{"formula": "monoclinic La4SeSiTe2", "sg": "P2/m, No. 10", "xc": "r²SCAN+rVV10", "Fermi-level DOS projected onto La 5d orbitals (per eV per La atom)": 0.67, "Fermi-level DOS projected onto La 4f orbitals (per eV per La atom)": 0.10, "Fermi-level DOS projected onto Si 3p orbitals (per eV per Si atom)": 0.12, "Fermi-level DOS projected onto Te 5s orbitals (per eV per Te atom)": 0.002, "Fermi-level DOS projected onto Te 5p orbitals (per eV per Te atom)": 0.077, "Fermi-level DOS projected onto Se 4p orbitals (per eV per Se atom)": 0.042}
{"formula": "orthorhombic Rh2Sr3Zn9", "sg": "Immm, No. 71", "xc": "r2SCAN", "Fermi-level DOS projected onto Sr 4d orbitals (per eV per Sr atom)": 0.59, "Fermi-level DOS projected onto Rh 4d orbitals (per eV per Rh atom)": 0.54, "Fermi-level DOS projected onto Zn 3d orbitals (per eV per Zn atom)": 0.008}
{"formula": "Zr3CSbN", "sg": "P-3m1", "xc": "r2SCAN", "Fermi-level DOS projected onto Zr 4d orbitals (per eV per Zr atom)": 0.68, "Fermi-level DOS projected onto C 2p orbitals (per eV per C atom)": 0.11, "Fermi-level DOS projected onto Sb 5s orbitals (per eV per Sb atom)": 0.033, "Fermi-level DOS projected onto Sb 5p orbitals (per eV per Sb atom)": 0.62, "Fermi-level DOS projected onto N 2p orbitals (per eV per N atom)": 0.17}
{"formula": "tetragonal MgSbZr", "sg": "I4/mmm, No. 139", "xc": "r2SCAN", "Fermi-level DOS projected onto Zr 4d orbitals (per eV per Zr atom)": 1.04, "Fermi-level DOS projected onto Sb 5s orbitals (per eV per Sb atom)": 0.009, "Fermi-level DOS projected onto Sb 5p orbitals (per eV per Sb atom)": 0.18}
{"formula": "Ti6CrGa5", "sg": "Immm", "xc": "r2SCAN", "Fermi-level DOS projected onto Ti 3d orbitals (per eV per Ti atom)": 0.81, "Fermi-level DOS projected onto Cr 3d orbitals (per eV per Cr atom)": 0.61, "Fermi-level DOS projected onto Ga 4s orbitals (per eV per Ga atom)": 0.010, "Fermi-level DOS projected onto Ga 4p orbitals (per eV per Ga atom)": 0.11}
{"formula": "monoclinic titanium monoxide (TiO)", "sg": "Cm, No. 8", "xc": "r²SCAN+U", "Fermi-level DOS projected onto Ti 3d orbitals (per eV per Ti atom)": 0.19, "Fermi-level DOS projected onto O 2p orbitals (per eV per O atom)": 0.018}
{"formula": "monoclinic AuIn3Sc6", "sg": "P21/m, No. 11", "xc": "r2SCAN", "Fermi-level DOS projected onto Sc 3d orbitals (per eV per Sc atom)": 0.72, "Fermi-level DOS projected onto Au 5d orbitals (per eV per Au atom)": 0.060, "Fermi-level DOS projected onto In 5s orbitals (per eV per In atom)": 0.014, "Fermi-level DOS projected onto In 5p orbitals (per eV per In atom)": 0.20}
{"formula": "Sc4ZrAl5", "sg": "P4/mmm", "xc": "r2SCAN", "Fermi-level DOS projected onto Sc 3d orbitals (per eV per Sc atom)": 0.63, "Fermi-level DOS projected onto Zr 4d orbitals (per eV per Zr atom)": 1.16, "Fermi-level DOS projected onto Al 3p orbitals (per eV per Al atom)": 0.11}
{"formula": "cubic La12Ni6P", "sg": "Im-3, No. 204", "xc": "r2SCAN", "Fermi-level DOS projected onto La 5d orbitals (per eV per La atom)": 1.23, "Fermi-level DOS projected onto La 4f orbitals (per eV per La atom)": 0.13, "Fermi-level DOS projected onto Ni 3d orbitals (per eV per Ni atom)": 0.27, "Fermi-level DOS projected onto P 3p orbitals (per eV per P atom)": 0.33}
{"formula": "orthorhombic FeSbTi", "sg": "Pnma, No. 62", "xc": "r2SCAN", "Fermi-level DOS projected onto Ti 3d orbitals (per eV per Ti atom)": 0.44, "Fermi-level DOS projected onto Fe 3d orbitals (per eV per Fe atom)": 0.54, "Fermi-level DOS projected onto Sb 5s orbitals (per eV per Sb atom)": 0.005, "Fermi-level DOS projected onto Sb 5p orbitals (per eV per Sb atom)": 0.083}
{"formula": "CaIrZn3", "sg": "P4/nmm", "xc": "r2SCAN", "Fermi-level DOS projected onto Ca 3d orbitals (per eV per Ca atom)": 0.33, "Fermi-level DOS projected onto Ir 5d orbitals (per eV per Ir atom)": 0.33, "Fermi-level DOS projected onto Zn 3d orbitals (per eV per Zn atom)": 0.009}
{"formula": "orthorhombic GaYZr2", "sg": "Cmcm, No. 63", "xc": "r2SCAN", "Fermi-level DOS projected onto Y 4d orbitals (per eV per Y atom)": 0.70, "Fermi-level DOS projected onto Zr 4d orbitals (per eV per Zr atom)": 1.03, "Fermi-level DOS projected onto Ga 4s orbitals (per eV per Ga atom)": 0.029, "Fermi-level DOS projected onto Ga 4p orbitals (per eV per Ga atom)": 0.66}
{"formula": "orthorhombic B3C6I5La9", "sg": "Pmmn, No. 59", "xc": "r2SCAN", "Fermi-level DOS projected onto La 5d orbitals (per eV per La atom)": 0.72, "Fermi-level DOS projected onto La 4f orbitals (per eV per La atom)": 0.13, "Fermi-level DOS projected onto B 2p orbitals (per eV per B atom)": 0.20, "Fermi-level DOS projected onto C 2p orbitals (per eV per C atom)": 0.12, "Fermi-level DOS projected onto I 5p orbitals (per eV per I atom)": 0.028}
{"formula": "monoclinic Ca3N6TaZr2", "sg": "C2/m, No. 12", "xc": "r2SCAN", "Fermi-level DOS projected onto Ca 3d orbitals (per eV per Ca atom)": 0.16, "Fermi-level DOS projected onto Zr 4d orbitals (per eV per Zr atom)": 0.31, "Fermi-level DOS projected onto Ta 5d orbitals (per eV per Ta atom)": 0.34, "Fermi-level DOS projected onto N 2p orbitals (per eV per N atom)": 0.056}
{"formula": "W2Mo9", "sg": "C2/m", "xc": "r2SCAN", "Fermi-level DOS projected onto W 5d orbitals (per eV per W atom)": 0.38, "Fermi-level DOS projected onto Mo 4d orbitals (per eV per Mo atom)": 0.47}
{"formula": "tetragonal Ir4PtV5", "sg": "P4/mmm, No. 123", "xc": "r2SCAN", "Fermi-level DOS projected onto V 3d orbitals (per eV per V atom)": 1.30, "Fermi-level DOS projected onto Ir 5d orbitals (per eV per Ir atom)": 0.48, "Fermi-level DOS projected onto Pt 5d orbitals (per eV per Pt atom)": 0.22}
{"formula": "monoclinic Ni3Pt4Ru2", "sg": "C2/m, No. 12", "xc": "r2SCAN", "Fermi-level DOS projected onto Ni 3d orbitals (per eV per Ni atom)": 1.12, "Fermi-level DOS projected onto Ru 4d orbitals (per eV per Ru atom)": 1.57, "Fermi-level DOS projected onto Pt 5d orbitals (per eV per Pt atom)": 0.75}
{"formula": "monoclinic SbSn2Te3Y6", "sg": "C2/m, No. 12", "xc": "r²SCAN+rVV10", "Fermi-level DOS projected onto Y 4d orbitals (per eV per Y atom)": 0.32, "Fermi-level DOS projected onto Sn 5s orbitals (per eV per Sn atom)": 0.001, "Fermi-level DOS projected onto Sn 5p orbitals (per eV per Sn atom)": 0.099, "Fermi-level DOS projected onto Sb 5s orbitals (per eV per Sb atom)": 0.001, "Fermi-level DOS projected onto Sb 5p orbitals (per eV per Sb atom)": 0.055, "Fermi-level DOS projected onto Te 5s orbitals (per eV per Te atom)": 0.002}
{"formula": "orthorhombic DyFe6Ge6", "sg": "Cmcm, No. 63", "xc": "r2SCAN", "Fermi-level DOS projected onto Dy 5d orbitals (per eV per Dy atom)": 0.43, "Fermi-level DOS projected onto Fe 3d orbitals (per eV per Fe atom)": 0.47, "Fermi-level DOS projected onto Ge 4s orbitals (per eV per Ge atom)": 0.033, "Fermi-level DOS projected onto Ge 4p orbitals (per eV per Ge atom)": 0.15}
{"formula": "rhombohedral Al2Au4CaSc", "sg": "R-3m, No. 166", "xc": "r2SCAN", "Fermi-level DOS projected onto Ca 3d orbitals (per eV per Ca atom)": 0.32, "Fermi-level DOS projected onto Sc 3d orbitals (per eV per Sc atom)": 0.79, "Fermi-level DOS projected onto Au 5d orbitals (per eV per Au atom)": 0.076, "Fermi-level DOS projected onto Al 3p orbitals (per eV per Al atom)": 0.41}
{"formula": "orthorhombic C2Fe3Ta6V3", "sg": "Imm2, No. 44", "xc": "r2SCAN", "Fermi-level DOS projected onto Ta 5d orbitals (per eV per Ta atom)": 0.50, "Fermi-level DOS projected onto V 3d orbitals (per eV per V atom)": 0.82, "Fermi-level DOS projected onto Fe 3d orbitals (per eV per Fe atom)": 0.46, "Fermi-level DOS projected onto C 2p orbitals (per eV per C atom)": 0.095}
{"formula": "Y3CTe2", "sg": "C2/c", "xc": "r²SCAN+rVV10", "Fermi-level DOS projected onto Y 4d orbitals (per eV per Y atom)": 0.62, "Fermi-level DOS projected onto C 2p orbitals (per eV per C atom)": 0.098, "Fermi-level DOS projected onto Te 5s orbitals (per eV per Te atom)": 0.005, "Fermi-level DOS projected onto Te 5p orbitals (per eV per Te atom)": 0.075}
{"formula": "tetragonal ordered LaIr2As0.5P1.5", "sg": "P-4m2, No. 115", "xc": "r2SCAN", "Fermi-level DOS projected onto La 5d orbitals (per eV per La atom)": 0.42, "Fermi-level DOS projected onto La 4f orbitals (per eV per La atom)": 0.11, "Fermi-level DOS projected onto Ir 5d orbitals (per eV per Ir atom)": 0.39, "Fermi-level DOS projected onto As 4s orbitals (per eV per As atom)": 0.044, "Fermi-level DOS projected onto As 4p orbitals (per eV per As atom)": 0.20, "Fermi-level DOS projected onto P 3p orbitals (per eV per P atom)": 0.27}
{"formula": "rhombohedral Br8K3Mn2", "sg": "R-3m, No. 166", "xc": "r²SCAN+U+rVV10", "Fermi-level DOS projected onto Mn 3d orbitals (per eV per Mn atom)": 0.68, "Fermi-level DOS projected onto Br 4p orbitals (per eV per Br atom)": 0.75}
{"formula": "monoclinic Au8BiSr2", "sg": "C2/m, No. 12", "xc": "r2SCAN", "Fermi-level DOS projected onto Sr 4d orbitals (per eV per Sr atom)": 0.35, "Fermi-level DOS projected onto Au 5d orbitals (per eV per Au atom)": 0.066, "Fermi-level DOS projected onto Bi 6s orbitals (per eV per Bi atom)": 0.031, "Fermi-level DOS projected onto Bi 6p orbitals (per eV per Bi atom)": 0.67}
{"formula": "tetragonal GaTi3", "sg": "I4/mmm, No. 139", "xc": "r2SCAN", "Fermi-level DOS projected onto Ti 3d orbitals (per eV per Ti atom)": 0.72, "Fermi-level DOS projected onto Ga 4s orbitals (per eV per Ga atom)": 0.014, "Fermi-level DOS projected onto Ga 4p orbitals (per eV per Ga atom)": 0.35}
{"formula": "tetragonal LaPtSi3", "sg": "I4mm, No. 107", "xc": "r2SCAN", "Fermi-level DOS projected onto La 5d orbitals (per eV per La atom)": 0.23, "Fermi-level DOS projected onto La 4f orbitals (per eV per La atom)": 0.098, "Fermi-level DOS projected onto Pt 5d orbitals (per eV per Pt atom)": 0.13, "Fermi-level DOS projected onto Si 3p orbitals (per eV per Si atom)": 0.19}
{"formula": "Mn12Ge4N3", "sg": "P4/m", "xc": "r2SCAN", "Fermi-level DOS projected onto Mn 3d orbitals (per eV per Mn atom)": 0.61, "Fermi-level DOS projected onto Ge 4s orbitals (per eV per Ge atom)": 0.023, "Fermi-level DOS projected onto Ge 4p orbitals (per eV per Ge atom)": 0.32, "Fermi-level DOS projected onto N 2p orbitals (per eV per N atom)": 0.11}
{"formula": "Ca3In8", "sg": "C2/m", "xc": "r2SCAN", "Fermi-level DOS projected onto Ca 3d orbitals (per eV per Ca atom)": 0.43, "Fermi-level DOS projected onto In 5s orbitals (per eV per In atom)": 0.085, "Fermi-level DOS projected onto In 5p orbitals (per eV per In atom)": 0.32}
{"formula": "monoclinic Co3IrSe8", "sg": "C2/m, No. 12", "xc": "r²SCAN+rVV10", "Fermi-level DOS projected onto Co 3d orbitals (per eV per Co atom)": 0.64, "Fermi-level DOS projected onto Ir 5d orbitals (per eV per Ir atom)": 0.83, "Fermi-level DOS projected onto Se 4p orbitals (per eV per Se atom)": 0.60}
{"formula": "Pd2Au2In", "sg": "C2/m", "xc": "r2SCAN", "Fermi-level DOS projected onto Pd 4d orbitals (per eV per Pd atom)": 0.31, "Fermi-level DOS projected onto Au 5d orbitals (per eV per Au atom)": 0.10, "Fermi-level DOS projected onto In 5s orbitals (per eV per In atom)": 0.12, "Fermi-level DOS projected onto In 5p orbitals (per eV per In atom)": 0.39}
{"formula": "monoclinic Cr3Fr2Se6", "sg": "C2/m, No. 12", "xc": "r²SCAN+rVV10", "Fermi-level DOS projected onto Cr 3d orbitals (per eV per Cr atom)": 0.29, "Fermi-level DOS projected onto Se 4p orbitals (per eV per Se atom)": 0.42}